Calculated properties

Crystal  Symmetry  System  Functional  Result
tetragonal KPt4Ge4  I422, #97  -  r2SCAN  energy above hull (E_hull) 0.0 meV atom⁻¹; cohesive energy (E_coh) 4.86 eV atom⁻¹; density of states at the Fermi level 0.14 per eV per atom; Sommerfeld constant without mass enhancement 2.97 mJ/(mol K²); ρ 10.33 g/cm3; E_form (SOC) -0.478 eV atom⁻¹
triclinic CrNi4Rh  P-1, #2  -  r2SCAN  energy above hull (E_hull) 100 meV atom⁻¹; cohesive energy (E_coh) 4.54 eV atom⁻¹; density of states at the Fermi level 1.37 per eV per atom; Sommerfeld constant without mass enhancement 19.38 mJ/(mol K²); ρ 9.32 g/cm3
Hf2ZrTiC2Si2  Pm  1 + 1 superlattice  PBEsol+DMFT  linear specific heat coefficient γ 6.328 mJ/(mol K²)
orthorhombic Zr2NbB4  Immm, #71  -  PBEsol+DMFT  linear specific heat coefficient γ 6.027 mJ/(mol K²)